Simulation summary

| Crystal | Symmetry | Theory | Remark | Result |
|---|---|---|---|---|
| Ti4Ru3Rh | Pmmm | r²SCAN | - | real part ε1 of the complex permittivity for 633 nm light 14; imaginary part of the dielectric constant at a wavelength of 633 nm 29 |
| C₁₂H₁₈N₄O | No. 2 | r²SCAN+rVV10 | - | electron DOS effective mass 5.5 m0; Nc at 300 K 3.2e+20 per cm³; energy of the next conduction band above the lowest one 0.04 eV; hole mass 7.0 m0; hole DOS effective mass 9.1 m0; VB effective density of states at 300 K 6.9e+20 per cm³ |
| Ta₂CoSr₃O₉ | No. 164 | r²SCAN+U | has imaginary modes; without LO-TO splitting | top zone-centre optical mode 875 cm-1 |
| BeZnCd4Te6 | Cm | HSE06 | - | theoretical Eg^dir 1.965 eV; harmonic mean of the directional hole effective masses 0.289 m0; VRH shear modulus G 18.71 GPa; Young's modulus (Voigt–Reuss–Hill average) 49.08 GPa; Poisson's ratio (Hill) 0.312; aggregate compressional wave velocity VP 3.484 km s⁻¹ |